Computed values

Q: What does DFT (r2SCAN) give for A15 Mo₃Al (space group Pm3̄n)?
A: The highest phonon energy is 44 meV.

Task: estimate the PBEsol with spin–orbit coupling result for WGe2 (space group Pnma).
Answer: highest phonon energy 36 meV

Task: estimate the PBEsol on HSE06 bands with spin–orbit coupling result for electrons in ZnTe (space group F4̄3m).
Answer: highest phonon energy 26 meV

Q: What does PBEsol on HSE06 bands with spin–orbit coupling give for holes in rock-salt MgSe (space group Fm-3m)?
A: The highest phonon energy is 40 meV.

Q: What does DFT (r2SCAN) give for TmPdIn (space group P6̄2m)?
A: The highest phonon energy is 24 meV.

Task: estimate the DFT (r2SCAN) result for Ti₂Rh (space group I4/mmm).
Answer: highest phonon energy 44 meV

Q: What does DFT (r2SCAN) give for Rh₂Al₅ (space group P6₃/mmc)?
A: The highest phonon energy is 56 meV.

Task: estimate the DFT (r2SCAN) result for BaNi₂Ga (space group R3̄m).
Answer: highest phonon energy 34 meV